{"compound": "RuSbP", "space_group": "Pmn21", "method": "r²SCAN", "elastic constant C11 [GPa]": 258, "elastic constant C12 [GPa]": 104, "elastic constant C13 [GPa]": 37.5, "elastic constant C22 [GPa]": 293, "elastic constant C23 [GPa]": 101, "elastic constant C33 [GPa]": 371}
{"compound": "Cu2HgSnSe4", "space_group": "Pmn21, No. 31", "system": "holes", "method": "r2SCAN + SOC", "remark": "The undoped crystal's own electrons and holes change the coefficient by 10 μV/K or more up to 10¹⁹ per cm³ at 300 K, up to 10²⁰ at 600 K and up to 10²⁰ at 900 K, and the second set's often at heavier doping and lower temperature too. Those values, of which some even have their sign reversed, hang on the gap, and on giving electrons and holes the same relaxation time. r2SCAN can close a real gap", "thermopower at 900 K for a doping level of 1e+18 cm⁻³ [μV/K]": -64, "thermopower at 900 K for a doping level of 1e+19 cm⁻³ [μV/K]": -48, "thermopower at 900 K for a doping level of 1e+20 cm⁻³ [μV/K]": 115, "thermopower at 900 K for a doping level of 1e+21 cm⁻³ [μV/K]": 136}